According to GGA-PBEsol, MoMnIrGe in F-43m (remark: doubtful) has a cell volume V (Z = 4) of 218.2 Å³.
At the vdW-DF-cx level, ZnSiPAs in R3m shows a cell volume V (hexagonal axes) of 249.1 Å³, a number of formula units Z of 3 and a volume per atom of 20.76 Å³.
At the r²SCAN level, BaIrSb in P213 shows a cell volume V (Z = 4) of 351.7 Å³ and a volume per atom of 29.31 Å³.
At the r²SCAN level, Al<sub>2</sub>ZnSi<sub>2</sub> in C2/m shows a cell volume V of 2795 Å³ and a number of formula units Z of 32.
At the SevenNet-0 (machine-learned potential) level, Ru<sub>5</sub>CuNi<sub>4</sub>Co<sub>4</sub> in Pm shows a cell volume V of 169.8 Å³ and a number of formula units Z of 1.
According to r²SCAN, BiCaF<sub>7</sub> in Pmmn has a cell volume V of 289.8 Å³ and a number of formula units Z of 2.
At the SG4 level, V2IrCu in P4/mmm shows a cell volume V of 52.17 Å³ and a number of formula units Z of 1.
According to MACE-MPA-0 (machine-learned potential), NiRu in R-3m has a cell volume V (hexagonal axes) of 75.55 Å³ and a number of formula units Z of 3.